r²SCAN+rVV10 gives Bi(NO3)3 in P21/c, No. 14 a shear modulus of elasticity of 9.4 GPa, a Young's modulus of 24.7 GPa, a negative ratio of transverse to axial strain of 0.31, a ρ_calc of 3.93 g/cm3, a K of 21.2 GPa and a universal anisotropic index of 1.0.
r2SCAN meta-GGA gives MoMn2P12 in C2/c, No. 15 a K/μ of 1.14, a longitudinal elastic wave velocity (vl) of 8.57 km s⁻¹, a sound velocity vT (shear mode) of 5.45 km s⁻¹, a mean acoustic wave velocity of 5.99 km s⁻¹, a TD of 732 K and a κ_min of 1.8 W/m·K.
r²SCAN+U shifted to the HSE06 gap predicts that MgNiO2 in I41/amd, No. 141 has a long-wavelength refractive index of 1.93, a high-frequency relative permittivity of 3.72, a real part of the complex refractive index at 589 nm of 1.97, an optical anisotropy Δn in the long-wavelength limit of 0.065, a Δn(589 nm) of 0.078 and a νd of 34.
PBEsol+U predicts that CrNbO4 in P2/c, No. 13 (remark: without LO-TO splitting) has a highest optical phonon frequency at Γ of 785 cm⁻¹.
PBE0 gives the Y-C pair (Y_Al–C_Al) in alpha-Al2O3 an association energy (positive if bound) for (C_Al-Y_Al)²⁺ formed from C_Al²⁺ + Y_Al⁰ of 0.70 eV, an association energy (positive if bound) for (C_Al-Y_Al)⁺ formed from C_Al⁺ + Y_Al⁰ of 0.51 eV, an association energy (positive if bound) for (C_Al-Y_Al)⁰ formed from C_Al⁰ + Y_Al⁰ of 0.58 eV and an association energy (positive if bound) for (C_Al-Y_Al)⁻ formed from C_Al⁻ + Y_Al⁰ of 0.72 eV.
PET-OMat-S (machine-learned potential) predicts that BeZnSn2P2As2 in P1 (remark: without LO-TO splitting) has a highest optical phonon frequency at Γ of 537 cm⁻¹.
r2SCAN meta-GGA gives low-temperature 4H-SrMnO3 a θCW of -389 K.
r²SCAN+rVV10 gives WMoSe2S2 in P3m1 (at 600 K) a third-order force as a percentage of the second-order force for classical thermal displacements of 17, a four-phonon scattering as a percentage of all scattering of heat-carrying phonons of 5 and an off-diagonal contribution to lattice thermal conductivity in percent of 0.00.
r2SCAN meta-GGA gives La3Co3Ga in Cmcm a V/N of 21.9 A^3/atom.
r2SCAN meta-GGA predicts that Ni2Au2In in P4/mbm has an absorptive part of the interband relative permittivity at 0.5 eV of 58, an absorptive part of the interband relative permittivity at 0.75 eV of 47, an absorptive part of the interband relative permittivity at 1 eV of 30, an absorptive part of the interband relative permittivity at 1.25 eV of 29, an absorptive part of the interband relative permittivity at 1.5 eV of 31 and an absorptive part of the interband relative permittivity at 2 eV of 20.
r2SCAN meta-GGA gives Mg2MnGa3 in Cmcm, No. 63 a bulk elastic modulus of 63 GPa.
MS2 gives Zr3PtNiZnAl3 in P-6, No. 174 a density of states within about 0.2 eV of the Fermi energy of 0.424 states/eV per atom.
r²SCAN with HSE06 band edges gives K on Ba's site in BaMgO2 in Cmcm (remark: further charges may be stable) a no. of unpaired electrons for defect charge 0 of 1 and a no. of unpaired electrons for defect charge -1 of 0.00.
r²SCAN+rVV10 predicts that V3SbO10 in Pc has a ΔEf of -2.23 eV per atom.
HSE06 hybrid DFT predicts that Be(NO3)F in I212121, No. 24 has a computed band gap Eg of 5.43 eV.
r2SCAN meta-GGA gives TiWMoCr in F-43m, No. 216 a computed band gap Eg of 0.00 eV.
r2SCAN meta-GGA predicts that HfMnSb2 in P-3m1, No. 164 has a shear modulus of elasticity of 42.3 GPa, a Young's modulus of 105 GPa, a negative ratio of transverse to axial strain of 0.24, a ρ_calc of 8.45 g/cm3, a K of 67.3 GPa and a universal anisotropic index of 0.79.
HSE06 hybrid DFT gives olivine Co2SiO4 a high-frequency relative permittivity of 3.45, a n of 1.86, an optical birefringence of 0.054, a reflectance in the transparent region below the gap of 0.090 and a high-frequency polarizability α∞ of 7.96 Å³ per formula unit. In the lab, Co2SiO4 (beta (modified spinel), Imma) shows a refractive index of 1.93 (at 589 nm, middle principal value).
HSE06 hybrid DFT gives CuScOSe in P4/nmm, No. 129 a computed band gap Eg of 2.29 eV.
PET-OMat-S (machine-learned potential) gives Co7Pt in Fm-3m, No. 225 (biaxial ε∥ = +3%, (001) plane) a V/N of 11.9 A^3/atom.
r²SCAN+rVV10 gives the (001) surface of Y2NiN2 in I4/mmm (11.9 Å film) a density of states within about 0.2 eV of the Fermi energy of 0.286 states/eV per atom.
TM predicts that ZrW3CrN5 in R3m, No. 160 has a net magnetic moment μ of 0.28 μ_B/atom.
r2SCAN meta-GGA gives the FeCo3Ga4(001) surface in P4/mmm, No. 123 (terminated by a half-occupied layer of Fe, with Ga beneath) an on-site magnetic moment μ of the outermost Fe atoms of 2.92 μ_B and an on-site magnetic moment μ of the outermost Co atoms of 0.89 μ_B.
r2SCAN meta-GGA gives Ru2CrSb in Fm-3m, No. 225 a Fermi-level density of states g(EF) in the presence of SOC of 0.77 per eV per atom.
r²SCAN with HSE06 band edges predicts that a Eu-for-Pb substitution in Pb5ZrTi4O15 in Cmm2, No. 35 (Wyckoff 4e, x = 0, y = 0.2, z = -0.01) has an emission FWHM at 300 K for hole capture in charge state 0 of 0.45 eV.
r2SCAN meta-GGA predicts that CaY2In9 in P4/mmm has an average interband contribution to Im(ε) in the 800–2500 nm range of 44.
r²SCAN+U predicts that trirutile Cr2WO6 has a ρ_calc of 6.81 g/cm3 and an energy relative to competing phases of -19 meV per atom. In experiments on Cr2WO6 (P42/mnm), the density is 6680 kg/m³.
r²SCAN+rVV10 with HSE06 band edges predicts that xenotime TbPO4(100)/rhombohedral NiCl2(0001) (remark: 4f levels left out) has a valence-band edge of the film above that of the substrate of -0.489 eV and a conduction-band edge of the film above that of the substrate of 3.19 eV.
MN15-L predicts that bcc Sb (external pressure of 4 GPa) has a density of states within about 0.2 eV of the Fermi energy of 0.576 states/eV per atom and an average Fermi velocity of 15.35 10⁵ m/s.
SOGGA gives Sc2O2ClBr in P4mm, No. 99 a ΔEf of -2.88 eV per atom.
r²SCAN+rVV10 gives Cs10Po4Se in I4/m, No. 87 an average QTAIM atomic volume of Cs of 44.1 Å³, an average QTAIM atomic volume of Po of 72.0 Å³ and an average QTAIM atomic volume of Se of 53.5 Å³.
r²SCAN+rVV10 predicts that α-Ga(111) on top of cubic GeTe(110) (remark: this method failed a lab check: work of separation) has a work of separation W_sep of 0.96 J m-2.